InGaS3 in P31c
functional: r²SCAN+rVV10
volume of the unit cell (Z = 14): 1595 Å³

Mg₂SrBa₂As₄ in C2/m, #12
functional: DFT (r2SCAN)
volume of the unit cell (Z = 2): 514.4 Å³
volume per atom: 28.58 Å³

BiSb3Te6 in R3m
functional: MACE-MPA-0+D3(BJ) (machine-learned potential)
cell volume V (hexagonal axes, Z = 3): 963.6 Å³

Ga₂MnTiY₂B in Cm, #8
functional: DFT (r2SCAN)
conventional cell volume (Z = 2): 267.5 Å³

AlCu₂Ir in R3m, #160
functional: PET-OMAD-S (machine-learned potential)
cell volume V (hexagonal axes): 302.3 Å³
number of formula units Z: 6

Cs2ZnSnSe4 in P42/mcm
functional: r²SCAN+rVV10
unit cell volume: 491.2 Å³
number of formula units Z: 2

CdTi₂ in P6₃/mmc, #194
functional: hybrid DFT (HSE06)
conventional cell volume: 110.7 Å³
number of formula units Z: 2

Tl5Cl4I in P4/mmm
functional: PET-OMAD-S (machine-learned potential)
unit cell volume: 321.0 Å³
number of formula units Z: 1

CuPtZr₄ in P4/mmm, #123
functional: hybrid DFT (HSE06)
conventional cell volume: 118.5 Å³
number of atoms in the cell: 6

WMoAgCs₃O₈ in P3m1, #156
functional: DFT (PBEsol)
conventional cell volume (14 atoms): 278.1 Å³

SnGa₉Mg₂ in P4/mmm, #123
functional: DFT (r2SCAN)
cell volume V (12 atoms): 224.9 Å³

AgGeSbSe₃ in P3₁, #144
functional: DFT (r2SCAN)
unit cell volume: 461.7 Å³
number of atoms in the cell: 18

NiCoGeSi in Pmm2, #25
functional: AM05
unit cell volume: 46.87 Å³
number of formula units Z: 1

VW in Fd-3m
functional: r²SCAN+SOC
volume of the unit cell: 233.1 Å³
number of formula units Z: 8

Li2La2Ti3O10 in I4/mmm
functional: DFT (PBEsol)
unit cell volume: 386.3 Å³
number of atoms in the cell: 34

GaCoCr in I4mm, #107
functional: MACE-MPA-0 (machine-learned potential)
unit-cell volume: 71.37 Å³
number of formula units Z: 2

Cd₄SeSPo₂ in I-4, #82
functional: vdW-DF2
unit cell volume: 577.9 Å³
number of formula units Z: 2

cubic barium chloride
functional: MACE-MPA-0 (machine-learned potential)
conventional cell volume (Z = 4): 409.9 Å³

PbBa₂Br₃I₃ in P3, #143
functional: DFT (r2SCAN)
unit cell volume (18 atoms): 649.8 Å³
volume per atom: 36.10 Å³

AlMn₃Ca₄O₁₀ in Pm, #6
functional: r²SCAN+U
cell volume (Z = 2): 433.1 Å³

ZnMgTe₂ in P-4m2, #115
functional: DFT (PBEsol)
unit cell volume: 122.5 Å³
number of formula units Z: 1

CoTa₄P in I422, #97
functional: hybrid DFT (HSE06)
unit cell volume (Z = 2): 183.4 Å³
volume per atom: 15.28 Å³

Pt₃Ti₂ in Cmcm, #63
functional: DFT (r2SCAN)
unit cell volume (20 atoms): 311.8 Å³

InNiTi in Amm2, #38
functional: SevenNet-l3i5 (machine-learned potential)
cell volume V: 410.6 Å³
number of atoms in the cell: 24